Formula & Symmetry & Functional & Result \\
\hline
Pt₃PdSe₄ & C2/m & PBEsol & unit-cell volume 296.3 Å³; number of atoms in the cell 16; volume per atom 18.52 Å³ \\
SnTiMg₂ & P4/mmm & vdW-DF3-opt2 & unit-cell volume 78.39 Å³; number of atoms in the cell 4 \\
zinc-blende GaSb & F-43m & r2SCANh & unit-cell volume (Z = 4) 228.9 Å³; volume per atom 28.61 Å³ \\
Ni₂CoB₂ & C2/m & r²SCAN & unit-cell volume 167.8 Å³; number of atoms in the cell 20 \\